Simulation summary

r2SCAN meta-GGA run on SrMgSi [Pnma, #62] (remark: without LO-TO splitting) finished: highest Γ-point phonon frequency = 283 cm^-1
DFT-LDA run on CdHg3Se3Te [Amm2] (remark: without LO-TO splitting) finished: highest Γ-point phonon frequency = 184 cm^-1
SevenNet-l3i5 (machine-learned potential) run on Sr2PtO2F2 [I4/mmm] (remark: without LO-TO splitting) finished: highest Γ-point phonon frequency = 521 cm^-1
DFT (PBEsol) run on Sc2AgF8 [C2/m, #12] (remark: without LO-TO splitting) finished: highest Γ-point phonon frequency = 527 cm^-1
r2SCAN+rVV10 run on RbSn4S8 [C2/m, #12] (remark: without LO-TO splitting) finished: highest Γ-point phonon frequency = 337 cm^-1
r2SCAN meta-GGA run on CaCdGa3 [I-4m2, #119] (remark: without LO-TO splitting) finished: highest Γ-point phonon frequency = 247 cm^-1
HSE06 hybrid DFT run on RuS2 [P4_2/mnm, #136] (remark: without LO-TO splitting) finished: highest Γ-point phonon frequency = 490 cm^-1
DFT (PBEsol) run on TiZr2Ru [I4/mmm, #139] (remark: without LO-TO splitting) finished: highest Γ-point phonon frequency = 252 cm^-1
MEAM (force field) run on Mn4Fe [I4/m, #87] (remark: doubtful: it relaxed to a cell whose proportions differ from the given one's by over 8%; without LO-TO splitting) finished: highest Γ-point phonon frequency = 230 cm^-1
r2SCAN meta-GGA run on Ba3Pd3Zn3GaSi2 [Cm, #8] (remark: without LO-TO splitting) finished: highest Γ-point phonon frequency = 308 cm^-1
r2SCAN meta-GGA run on Mg2ZnAs2 [P3m1] (remark: without LO-TO splitting) finished: highest Γ-point phonon frequency = 308 cm^-1
rVV10 run on γ-H4NBr, under uniaxial strain of -0.75% in the [100] direction (remark: without LO-TO splitting) finished: highest Γ-point phonon frequency = 3138 cm^-1; vs experiment: unstrained H4NBr (phase II, disordered cubic (CsCl type), P-43m): highest zone-centre phonon = 3135 cm⁻¹ (single crystal, 300 K, F2 N-H stretch (nu3), highest Raman-active fundamental, Raman scattering)